Simulation summary

- Cd1 O2 Zn1 in #160: r2SCAN hole mass (in the ab plane) 1.3 m_e, hole mass (along c) 2.9 m_e
- Mg3As2 in R-3c: r2SCAN hole mass (in the ab plane) 2.0 m_e, hole mass (along c) 0.18 m_e
- K2TiHF7 in P21/m: r2SCAN density 2.71 g/cm³
- Ba1 N2 Sn1 in #122: PBEsol+D3(BJ) volume 18 Å³/atom